First-principles data

[r2SCAN] Ca3MnNb3N8 (R-3m): elastic constant (C11) = 394 GPa, elastic constant (C12) = 91.2 GPa, elastic constant (C13) = 87.1 GPa, elastic constant (C33) = 334 GPa, elastic constant (C44) = 114 GPa, elastic constant (C14) = -24.1 GPa
[r2SCAN] CuBC4N4 (P-43m): elastic constant (C11) = 74.2 GPa, elastic constant (C12) = 65.4 GPa, elastic constant (C44) = 10.4 GPa
[r2SCAN] Sc12MgAl3 (P4/mmm): elastic constant (C11) = 99.8 GPa, elastic constant (C12) = 43.8 GPa, elastic constant (C13) = 41.8 GPa, elastic constant (C33) = 102 GPa, elastic constant (C44) = 51.2 GPa, elastic constant (C66) = 53.7 GPa
[r2SCAN] Nb3O7F (Cm): elastic constant (C44) = 58.7 GPa, elastic constant (C55) = 59.0 GPa, elastic constant (C66) = 108 GPa, elastic constant (C15) = -1.9 GPa, elastic constant (C25) = 2.5 GPa, elastic constant (C35) = -1.0 GPa
[r2SCAN+rVV10] C6H10O6 (C2): elastic constant (C11) = 102 GPa, elastic constant (C12) = 6.1 GPa, elastic constant (C13) = 0.8 GPa, elastic constant (C22) = 22.0 GPa, elastic constant (C23) = 12.2 GPa, elastic constant (C33) = 24.9 GPa
[r2SCAN+rVV10] Ba2NiCuSb2 (P-6m2): elastic constant (C11) = 100 GPa, elastic constant (C12) = 46.5 GPa, elastic constant (C13) = 32.1 GPa, elastic constant (C33) = 80.3 GPa, elastic constant (C44) = 30.9 GPa
[r2SCAN+U] Cr2Ti2O7 (C2/m): elastic constant (C46) = 9.4 GPa
[r2SCAN] Pb2MgUO6 (P21/c): elastic constant (C11) = 157 GPa, elastic constant (C12) = 69.9 GPa, elastic constant (C13) = 69.3 GPa, elastic constant (C22) = 148 GPa, elastic constant (C23) = 62.3 GPa, elastic constant (C33) = 101 GPa
[r2SCAN] AgGa5Al4 (C2/m): elastic constant (C11) = 112 GPa, elastic constant (C12) = 42.8 GPa, elastic constant (C13) = 54.6 GPa, elastic constant (C22) = 103 GPa, elastic constant (C23) = 52.3 GPa, elastic constant (C33) = 69.8 GPa
[r2SCAN+U] CoPO4 (Pna21): elastic constant (C44) = 25.2 GPa, elastic constant (C55) = 24.3 GPa, elastic constant (C66) = 10.2 GPa
[r2SCAN] Y3RhPt2InGe2 (Amm2): elastic constant (C11) = 148 GPa, elastic constant (C12) = 106 GPa, elastic constant (C13) = 102 GPa, elastic constant (C22) = 182 GPa, elastic constant (C23) = 74.1 GPa, elastic constant (C33) = 180 GPa
[r2SCAN] MnFe2Rh3 (P4/mmm): elastic constant (C11) = 317 GPa, elastic constant (C12) = 139 GPa, elastic constant (C13) = 138 GPa, elastic constant (C33) = 305 GPa, elastic constant (C44) = 122 GPa, elastic constant (C66) = 121 GPa
[r2SCAN] BaRuO5 (R-3c): elastic constant (C11) = 56.0 GPa, elastic constant (C12) = 24.3 GPa, elastic constant (C13) = 25.7 GPa, elastic constant (C33) = 59.8 GPa, elastic constant (C44) = 20.0 GPa, elastic constant (C14) = 0.0 GPa
[r2SCAN+rVV10] C10H8CdCl2N2 (C2/c): elastic constant (C46) = -0.2 GPa
[r2SCAN+rVV10] C4H5ON2I (P-1): elastic constant (C45) = -0.5 GPa, elastic constant (C46) = 3.3 GPa, elastic constant (C56) = -1.8 GPa
[r2SCAN] Y4Ni3Pt (Pmm2): elastic constant (C44) = 40.9 GPa, elastic constant (C55) = 32.8 GPa, elastic constant (C66) = 27.0 GPa
[r2SCAN] K3BS3O12 (Ibca): elastic constant (C11) = 53.8 GPa, elastic constant (C12) = 13.0 GPa, elastic constant (C13) = 16.1 GPa, elastic constant (C22) = 59.0 GPa, elastic constant (C23) = 17.2 GPa, elastic constant (C33) = 53.7 GPa
[r2SCAN] BaPd3In (Imma): elastic constant (C11) = 101 GPa, elastic constant (C12) = 39.8 GPa, elastic constant (C13) = 65.5 GPa, elastic constant (C22) = 75.9 GPa, elastic constant (C23) = 47.4 GPa, elastic constant (C33) = 135 GPa
[r2SCAN] Pd4PtBi2 (C2/m): elastic constant (C11) = 169 GPa, elastic constant (C12) = 112 GPa, elastic constant (C13) = 109 GPa, elastic constant (C22) = 142 GPa, elastic constant (C23) = 117 GPa, elastic constant (C33) = 163 GPa
[r2SCAN] Li4Ge3SiO10 (P1): elastic constant (C24) = 0.8 GPa, elastic constant (C25) = -0.6 GPa, elastic constant (C26) = -0.4 GPa, elastic constant (C34) = 0.0 GPa, elastic constant (C35) = -1.3 GPa, elastic constant (C36) = 0.0 GPa
[r2SCAN] Tb2RuB6 (Pbam): elastic constant (C11) = 437 GPa, elastic constant (C12) = 57.1 GPa, elastic constant (C13) = 116 GPa, elastic constant (C22) = 482 GPa, elastic constant (C23) = 94.1 GPa, elastic constant (C33) = 408 GPa
[r2SCAN] ZnTi(SO4)3 (R3c): elastic constant (C11) = 96.5 GPa, elastic constant (C12) = 29.7 GPa, elastic constant (C13) = 77.4 GPa, elastic constant (C33) = 148 GPa, elastic constant (C44) = 55.4 GPa, elastic constant (C14) = -13.3 GPa
[r2SCAN] Mg3PdAu2 (P4/mmm): elastic constant (C11) = 121 GPa, elastic constant (C12) = 83.6 GPa, elastic constant (C13) = 85.2 GPa, elastic constant (C33) = 117 GPa, elastic constant (C44) = 59.3 GPa, elastic constant (C66) = 57.1 GPa
[r2SCAN] Mg4AlB10 (P6/mmm): elastic constant (C11) = 490 GPa, elastic constant (C12) = 61.5 GPa, elastic constant (C13) = 17.1 GPa, elastic constant (C33) = 327 GPa, elastic constant (C44) = 66.7 GPa